According to linear response in PBEsol, Ra3Ba (#221) has an electron-phonon interaction constant λ of 0.31.
At the PBEsol+DMFT at 600 K level, CrTiTaO6 (#102) shows a magnetic-ion share of the DMFT DOS at the gap edge where that share is smaller (0 if gapless or if a wide band sets the gap) of 27 % and a site-averaged persistent magnetic moment μ_Cr in DMFT of 2.9 Bohr magnetons.